Computed values

We ran DFT-r2SCAN on the (503) surface of Ba7Ge2S6 (Imm2) and found that its E_surf is 0.37 J m-2.

When the orthorhombic Sr-Pt-Bi compound Sr3PtBi2 (102) surface (Pnma, No. 62) is calculated with r2SCAN+rVV10, the E_surf is 0.77 J m-2.

When the orthorhombic ordered InP0.5As0.5 (100) surface (Pca21, No. 29) (7.3 Å thick film) is calculated with GAM (remark: doubtful: it includes the strain energy of another functional's geometry), the E_surf is 0.05 J m-2.

When the hexagonal Ru-Rh compound Ru5Rh (11-20) surface (P-6m2, No. 187) (6.7 Å thick film) is calculated with DFT-PBEsol, the E_surf is 3.69 J m-2.

We ran PET-OMat-S (machine-learned potential) on the monoclinic silver copper oxide AgCuO2 (010) surface (P21/c, No. 14) (8.2 Å thick film) and found that its E_surf is 0.89 J m-2.

When the orthorhombic Fe-Co compound Fe3Co5 (001) surface (Cmmm, No. 65) is calculated with DFT-r2SCAN, the E_surf is 2.55 J m-2.

When the (100) surface of NaSrHfSbO6 (F-43m) is calculated with DFT-r2SCAN (remark: may be polar), the E_surf is 1.39 J m-2.

When the (100) face of cubic La (lanthanum metal) (Im-3m, No. 229) (outermost layer La, subsurface La) is calculated with DFT-r2SCAN, the E_surf is 0.64 J m-2.

We ran DFT-r2SCAN on the trigonal Sr-Pd-Au compound Sr6Pd2Au (10-11) surface (P-31m, No. 162) (outermost layer Sr, subsurface Sr and Pd) and found that its E_surf is 0.52 J m-2.

We ran DFT-r2SCAN on the cubic Ca-Tl compound CaTl3 (311) surface (Pm-3m, No. 221) (7.2 Å thick film) and found that its E_surf is 0.54 J m-2.

We ran HISS+SOC on the tetragonal strontium oxide Sr5O4 (100) surface (I4/m, No. 87) (8.2 Å thick film) (remark: doubtful: it includes the strain energy of another functional's geometry) and found that its E_surf is 0.62 J m-2.

When the tetragonal Sr-Ag compound Sr2Ag (101) surface (I4/mcm, No. 140) (15.8 Å thick film) is calculated with DFT (LDA) (remark: doubtful: it includes the strain energy of another functional's geometry), the E_surf is 0.47 J m-2.

When the orthorhombic Sc5AsSe4 (105) surface (Immm, No. 71) is calculated with DFT-r2SCAN, the E_surf is 0.53 J m-2.

When the orthorhombic yttrium gold telluride Y4AuTe3 (201) surface (Cmmm, No. 65) is calculated with r2SCAN+rVV10, the E_surf is 0.72 J m-2.

We ran DFT-r2SCAN on the monoclinic GeSi2S6 (11-1) surface (C2/c, No. 15) (outermost layer S, subsurface S and SiS) and found that its E_surf is 0.11 J m-2.

When the orthorhombic Ca-La-Rh compound Ca2LaRh (001) surface (Cmcm, No. 63) is calculated with DFT-r2SCAN, the E_surf is 0.58 J m-2.